When wurtzite CdTe is calculated with MACE-MPA-0+D3(BJ) (machine-learned potential), the conventional cell volume is 140.6 Å³ and the number of atoms in the cell is 4.
We ran r2SCAN+rVV10 on K2Hg3Cd3Po4Te3 (P3) and found that its cell volume is 517.6 Å³, its number of atoms in the cell is 15 and its volume per atom is 34.51 Å³.
When Rh4Co6NiRu (P-1) is calculated with PET-OMat-S (machine-learned potential), the volume of the unit cell (Z = 1) is 148.0 Å³ and the volume per atom is 12.33 Å³.
We ran PET-OMat-S (machine-learned potential) on Nb2SC MAX phase (P63/mmc) and found that its volume of the unit cell (Z = 2) is 112.1 Å³ and its volume per atom is 14.01 Å³.
When CaLi (Pm-3m) is calculated with HSE12s+SOC, the unit cell volume (Z = 1) is 65.52 Å³ and the volume per atom is 32.76 Å³.
When Ti2SeS2 (C2/m) is calculated with HSE06+D3, the unit-cell volume is 682.8 Å³ and the number of formula units Z is 8.
We ran GGA-PBEsol on NbIrCo6 (P4/mmm) and found that its volume of the conventional unit cell (8 atoms) is 91.11 Å³.
When Tl3InS2 (P31m) is calculated with r2SCAN+rVV10, the volume of the unit cell is 504.4 Å³ and the number of atoms in the cell is 18.
We ran MACE-MPA-0+D3(BJ) (machine-learned potential) on USOCl2 (R3m) and found that its unit cell volume (hexagonal axes, 15 atoms) is 360.2 Å³.
We ran r²SCAN on Na3AsF6 (Aem2) and found that its unit cell volume is 567.2 Å³ and its number of formula units Z is 4.
When HfV3N4 (Pm-3m) is calculated with GGA-PBEsol, the volume of the conventional unit cell is 74.73 Å³ and the number of atoms in the cell is 8.
We ran CHGNet 0.3.0 (machine-learned potential) on CaTa2O6 (P4_2/mnm) and found that its volume of the conventional unit cell (Z = 2) is 232.3 Å³.
When RbHS (R3m) is calculated with GGA-PBEsol, the unit-cell volume (hexagonal axes) is 229.5 Å³ and the number of formula units Z is 3.
We ran r2SCAN+rVV10 on CsTa16Si4Te16 (P422) and found that its cell volume V is 1047 Å³ and its number of atoms in the cell is 37.
We ran MACE-MPA-0 (machine-learned potential) on LiTiIrSi (F-43m) and found that its volume of the conventional unit cell (Z = 4) is 217.0 Å³ and its volume per atom is 13.57 Å³.
When Nb2MoO6 (Pbcn) is calculated with r²SCAN, the unit cell volume is 409.3 Å³ and the number of formula units Z is 4.
When CuAl2-type Fe2B is calculated with r²SCAN, the cell volume (12 atoms) is 109.8 Å³ and the volume per atom is 9.150 Å³.
We ran PET-MAD-S 1.6 (machine-learned potential) on Ba2Cd2AsSbF2 (P4mm) and found that its cell volume (Z = 1) is 197.6 Å³.
When Ga3Al3As5P (P3m1) is calculated with PET-OMat-S (machine-learned potential), the unit-cell volume (Z = 1) is 278.2 Å³.
We ran HISS on Sn5Ge2Si3 (R3m) and found that its unit cell volume (hexagonal axes) is 821.0 Å³, its number of formula units Z is 3 and its volume per atom is 27.37 Å³.
When Y3Pt3Al (Cmcm) is calculated with r²SCAN, the cell volume V is 601.2 Å³, the number of formula units Z is 4 and the volume per atom is 21.47 Å³.
When Mg5Au4Ga (P4/mmm) is calculated with r²SCAN, the unit cell volume is 177.0 Å³, the number of atoms in the cell is 10 and the volume per atom is 17.70 Å³.
When Rb3K2CuP2 (R-3m) is calculated with GAM, the volume of the conventional unit cell (hexagonal axes, 24 atoms) is 784.4 Å³.
When MgPb3SnS5 (R3m) is calculated with N12, the unit cell volume (hexagonal axes, Z = 3) is 714.0 Å³.